Calculated properties

[r2SCAN+rVV10] InYbCs2I6 (No. 225): unit cell volume (40 atoms) = 1844 Å³
[PBE] NiPtRu2 (No. 156): conventional cell volume = 54.73 Å³, number of formula units Z = 1
[r2SCAN] Ga2InMg3Ca3 (No. 189): conventional cell volume = 227.1 Å³, number of atoms in the cell = 9, volume per atom = 25.23 Å³
[SCAN] PdH (No. 225): volume of the unit cell (8 atoms) = 68.24 Å³, volume per atom = 8.530 Å³
[MACE-MPA-0 (machine-learned potential)] CsZnF3 (Pm-3m): cell volume (Z = 1) = 79.06 Å³, volume per atom = 15.81 Å³
[r2SCAN] Al5As3PSb (No. 8): unit cell volume = 471.0 Å³, number of formula units Z = 2
[PBEsol] Ir2SrO6 (No. 162): unit cell volume = 123.5 Å³, number of atoms in the cell = 9, volume per atom = 13.72 Å³
[r2SCAN+rVV10+SOC] Li2TeI6 (No. 148): cell volume (hexagonal axes) = 940.3 Å³, number of formula units Z = 3, volume per atom = 34.83 Å³
[SevenNet-l3i5 (machine-learned potential)] Cu7MnAs4 (No. 38): unit cell volume = 348.9 Å³, number of formula units Z = 2
[r2SCAN] CuHf2As (No. 11): unit-cell volume = 139.0 Å³, number of formula units Z = 2, volume per atom = 17.37 Å³
[r2SCAN+rVV10] Rb(HF)F·H2O (No. 4): unit-cell volume (14 atoms) = 161.4 Å³
[PBEsol] TlFe2Li (No. 194): unit cell volume (Z = 2) = 119.2 Å³
[rev-vdW-DF2] rock-salt CaTe: unit-cell volume = 257.1 Å³, number of formula units Z = 4
[PBEsol] Ti3Ge (No. 221): unit-cell volume = 62.04 Å³, number of atoms in the cell = 4
[r2SCAN] α-Zr (P63/mmc): conventional cell volume (2 atoms) = 47.02 Å³
[PBEsol] metacinnabar (HgS): unit cell volume = 202.9 Å³, number of formula units Z = 4
[r2SCAN+D3(BJ)] BiAsS3 (No. 31): unit cell volume = 479.9 Å³, number of atoms in the cell = 20
[PBE] AlNbTiC (No. 164): cell volume V (Z = 2) = 114.8 Å³
[PET-MAD-S 1.6 (machine-learned potential)] AlGa4As4Sb (No. 44): conventional cell volume = 479.8 Å³, number of formula units Z = 2, volume per atom = 23.99 Å³
[OFR2] Tl3La3Se2STe3 (No. 8): unit cell volume (Z = 2) = 798.0 Å³
[LDA] AlAgS2 (No. 160): cell volume V (hexagonal axes, Z = 3) = 210.0 Å³, volume per atom = 17.50 Å³
[PBEsol] SnGe4SSe4 (Cm): cell volume V = 445.0 Å³, number of formula units Z = 2
[MACE-MPA-0 (machine-learned potential)] Ag3Ba2YO6 (No. 123): cell volume (Z = 1) = 214.8 Å³
[r2SCAN] Sm-type Ho: cell volume V (hexagonal axes, 9 atoms) = 282.3 Å³, volume per atom = 31.37 Å³